DFT results

Q: What does HSE06 hybrid DFT give for MnInTiSe3 (space group P2_1/m)?
A: The calculated band gap is 1.32 eV.

Task: estimate the r2SCAN meta-GGA result for Ti2V5Mo2 (space group C2/m).
Answer: electrons per atom (filled shells, Ti 3d) 2.9, band centre from the Fermi level (filled shells, Ti 3d) -1.42 eV, electrons per atom (filled shells, V 3d) 3.9, band centre from the Fermi level (filled shells, V 3d) -1.49 eV, electrons per atom (filled shells, Mo 4d) 5.4 and band centre from the Fermi level (filled shells, Mo 4d) -2.21 eV

Task: estimate the r2SCAN+rVV10 result for Rb2CdNp2Se6 (space group C2/m).
Answer: sizes of spin moments (with spin-orbit coupling, Np) 2.84 μB

Task: estimate the r2SCAN meta-GGA result for K2AuPO4 (space group P2_1/m) (remark: without LO-TO splitting).
Answer: highest zone-center phonon 1139 cm⁻¹